Calculations on hexagonal CsH3Mg (P63/mmc, #194) with r2SCAN yield a cell volume (Z = 2) of 183.8 Å³.
With r²SCAN+rVV10, we obtain for tetragonal InLa5Se4 (I4/m, #87) a cell volume V (Z = 2) of 591.4 Å³ and a volume per atom of 29.57 Å³.
Calculations on BeHg6 (R-3) with r2SCAN yield a cell volume V (hexagonal axes) of 495.4 Å³ and a number of formula units Z of 3.
Calculations on cubic AgNb6Pt (Pm-3, #200) with optB88-vdW yield a conventional cell volume (8 atoms) of 142.7 Å³.
With r2SCAN, we obtain for orthorhombic Ga3LaRh (Fmm2, #42) a unit-cell volume (Z = 4) of 395.3 Å³.
Calculations on triclinic In15IrLa15O48Tl (P1, #1) with r²SCANh yield a unit cell volume of 1106 Å³ and a number of formula units Z of 1.
With PBEsol, we obtain for KLiMn2O5 (P1) a cell volume (Z = 2) of 206.3 Å³ and a volume per atom of 11.46 Å³.
Calculations on monoclinic As4Ca3In2 (C2/m, #12) with SOGGA yield a conventional cell volume of 439.5 Å³ and a number of atoms in the cell of 18.
Calculations on LiBeSb (P63mc) with r2SCAN yield a unit-cell volume (Z = 2) of 101.8 Å³ and a volume per atom of 16.97 Å³.
Calculations on rhombohedral HInKSb (R3m, #160) with r²SCAN+D3(BJ) yield a unit-cell volume (hexagonal axes) of 342.9 Å³, a number of atoms in the cell of 12 and a volume per atom of 28.57 Å³.
With BEEF-vdW, we obtain for Sr2Ni2Al (Immm) a unit cell volume of 237.5 Å³, a number of atoms in the cell of 10 and a volume per atom of 23.75 Å³.
Calculations on L12 Pt3Y (Pm-3m, #221) with r2SCAN yield a unit cell volume of 68.76 Å³ and a number of formula units Z of 1.
With PBEsol, we obtain for CrB-type GeY a conventional cell volume of 176.0 Å³ and a number of formula units Z of 4.
Calculations on ZrTiN2 (C2) with r²SCAN+D3(BJ)-ATM yield a unit cell volume of 345.1 Å³, a number of formula units Z of 8 and a volume per atom of 10.79 Å³.
Calculations on tetragonal Mg2SnTe4 (I-42m, #121) with revTPSS yield a volume of the unit cell of 507.5 Å³, a number of formula units Z of 2 and a volume per atom of 36.25 Å³.
With revTPSS, we obtain for tetragonal LaOScTe2 (P4/nmm, #129) a conventional cell volume of 259.1 Å³ and a number of formula units Z of 2.